Calculated properties

## NiCu3 (space group Cmmm)
r²SCAN results
net moment per formula unit: 0.00 μB